| Formula | Space group | Case | Method | Remark | Adsorption energy ΔE_ads of H₂O dissociated into neighboring fragments, calculated with r2SCAN [eV] |
|---|---|---|---|---|---|
| Ta₃Be₂B₄ | C2/m | (001)-oriented surface | DFT-r2SCAN | on the Be side of (001), next to Be and Ta | -2.71 |
| Zr₃Ru₄In | Im3̄m | (110)-oriented surface | DFT-r2SCAN | on the ZrRu side of (110), next to Ru and Zr | -2.88 |